## Pd₈CrV₂ (#12)
DFT (r2SCAN) results
energy above hull: 19 meV/atom
cohesive energy: 4.37 eV/atom
states at Fermi level: 0.67 per eV per atom
unenhanced Sommerfeld coefficient: 17.5 mJ/(mol K²)
density: 10.36 g/cm³

## AlZr₆Sb₂ (#189)
DFT (r2SCAN) results
energy above hull: 0.0 meV/atom
cohesive energy: 5.43 eV/atom
states at Fermi level: 0.30 per eV per atom
unenhanced Sommerfeld coefficient: 6.39 mJ/(mol K²)
density: 6.77 g/cm³
formation energy with spin-orbit coupling: -0.674 eV/atom

## FeYBC (#129)
DFT (r2SCAN) results
energy above hull: 61 meV/atom
cohesive energy: 6.05 eV/atom
states at Fermi level: 0.43 per eV per atom
unenhanced Sommerfeld coefficient: 4.08 mJ/(mol K²)
density: 5.55 g/cm³

## RuYLa₂ (#63)
DFT (r2SCAN) results
energy above hull: 89 meV/atom
cohesive energy: 4.76 eV/atom
states at Fermi level: 0.73 per eV per atom
unenhanced Sommerfeld coefficient: 6.92 mJ/(mol K²)
density: 6.56 g/cm³